Simulation summary

Calculations on LiCu3HfTeS3 (R3m, No. 160) with hybrid DFT (HSE06) yield a unit-cell volume (hexagonal axes, 27 atoms) of 571.9 Å³.

With PET-OMat-S (machine-learned potential), we obtain for MgScHf (P4/nmm, No. 129) a volume of the unit cell of 138.1 Å³ and a number of atoms in the cell of 6.

Calculations on barium selenide (BaSe) (R3m, No. 160) with DFT-PBEsol yield a cell volume V (hexagonal axes, Z = 6) of 422.5 Å³.

Calculations on TiMn2Pt3Sb3 (Imm2) with r2SCAN+rVV10 yield a volume of the conventional unit cell of 357.7 Å³ and a number of atoms in the cell of 18.

Calculations on SrNbO3 (R-3c) with MACE-MPA-0 (machine-learned potential) yield a unit cell volume (hexagonal axes, 30 atoms) of 403.2 Å³.

Calculations on HfZr2Ir6Pt3 (C2/m, No. 12) with SCAN+rVV10 yield a unit cell volume of 360.5 Å³, a number of formula units Z of 2 and a volume per atom of 15.02 Å³.

With DFT (r2SCAN), we obtain for copper(I) phosphate (Cu3PO4) (P-3m1, No. 164) a unit cell volume (Z = 2) of 181.8 Å³.

Calculations on Hg2Mg4SeTe5 (P3m1, No. 156) with DFT (r2SCAN) yield a volume of the conventional unit cell of 396.2 Å³, a number of formula units Z of 1 and a volume per atom of 33.02 Å³.

With DFT-PBEsol, we obtain for AgAl (P4/nmm, No. 129) a unit cell volume (4 atoms) of 65.11 Å³.

Calculations on rock-salt silver bromide with revTPSS yield a unit cell volume of 189.9 Å³, a number of formula units Z of 4 and a volume per atom of 23.74 Å³.

With DFT (r2SCAN), we obtain for aluminum arsenide (AlAs) a volume of the unit cell (Z = 4) of 182.9 Å³.

Calculations on BaSrAuP (F-43m) with r2SCAN+rVV10 yield a volume of the conventional unit cell of 450.2 Å³, a number of atoms in the cell of 16 and a volume per atom of 28.14 Å³.